Computed values

Sr2PtGa in R3m by r²SCAN+rVV10 → shear modulus 7.7 GPa, Young's modulus 21.0 GPa, Poisson ratio 0.37, density 5.49 g/cm³, hydrostatic bulk modulus 23.1 GPa, universal anisotropy index 2.3
KTlCO3 in C2/m by r²SCAN+rVV10 → shear modulus 8 GPa, Young's modulus 22 GPa
trigonal Hf₂MoC₃ in P-3m1, #164 by r2SCAN → shear modulus 207 GPa, Young's modulus 499 GPa, Poisson ratio 0.20, density 11.6 g/cm³, hydrostatic bulk modulus 280 GPa, universal anisotropy index 0.06
monoclinic TlYP₂Se₆ in P2₁, #4 by r2SCAN → shear modulus 13 GPa, Young's modulus 33 GPa
TaNb2Mo in P4/mmm by r2SCAN → shear modulus 46.3 GPa, Young's modulus 129 GPa, Poisson ratio 0.39, density 11.1 g/cm³, hydrostatic bulk modulus 204 GPa, universal anisotropy index 0.92
Ti3Mn2Au in P4/mmm by r2SCAN → shear modulus 45.1 GPa, Young's modulus 115 GPa, Poisson ratio 0.28, density 8.10 g/cm³, hydrostatic bulk modulus 86.4 GPa, universal anisotropy index 0.87
Co2Ir in Cm by r2SCAN → shear modulus 120 GPa, Young's modulus 312 GPa, Poisson ratio 0.30, density 14.1 g/cm³, hydrostatic bulk modulus 261 GPa, universal anisotropy index 0.18
tetragonal NiRh₂Ir in I4/mmm, #139 by r2SCAN → shear modulus 154 GPa, Young's modulus 391 GPa, Poisson ratio 0.27, density 14.4 g/cm³, hydrostatic bulk modulus 281 GPa, universal anisotropy index 0.47
cubic RaNbO₃ in Pm-3m, #221 by r2SCAN → shear modulus 101 GPa, Young's modulus 256 GPa
rhombohedral MnZnAl₃Sb₃Te₂ in R3m, #160 by r²SCAN+rVV10 → shear modulus 24 GPa, Young's modulus 63 GPa
orthorhombic BaSrGa₄ in Immm, #71 by r2SCAN → shear modulus 32.9 GPa, Young's modulus 79.1 GPa, Poisson ratio 0.20, density 5.10 g/cm³, hydrostatic bulk modulus 43.8 GPa, universal anisotropy index 0.20
Ag2SnGeSe4 in Pmn21 by r²SCAN+rVV10 → shear modulus 12.1 GPa, Young's modulus 33.0 GPa, Poisson ratio 0.37, density 5.75 g/cm³, hydrostatic bulk modulus 38.8 GPa, universal anisotropy index 3.2
trigonal La₂Ag₂GeSi in P3m1, #156 by r2SCAN → shear modulus 43.1 GPa, Young's modulus 109 GPa, Poisson ratio 0.26, density 6.89 g/cm³, hydrostatic bulk modulus 74.0 GPa, universal anisotropy index 0.31
orthorhombic SrAg₅Al₇ in Imm2, #44 by r2SCAN → shear modulus 52.1 GPa, Young's modulus 130 GPa, Poisson ratio 0.25, density 5.76 g/cm³, hydrostatic bulk modulus 86.8 GPa, universal anisotropy index 0.07
tetragonal Sc₃Pt₂In in P4/mmm, #123 by r2SCAN → shear modulus 40.1 GPa, Young's modulus 107 GPa, Poisson ratio 0.33, density 9.14 g/cm³, hydrostatic bulk modulus 105 GPa, universal anisotropy index 0.95
Rb4HfO4 in P-1 by r2SCAN → shear modulus 13.0 GPa, Young's modulus 34.6 GPa, Poisson ratio 0.33, density 4.73 g/cm³, hydrostatic bulk modulus 33.3 GPa, universal anisotropy index 0.76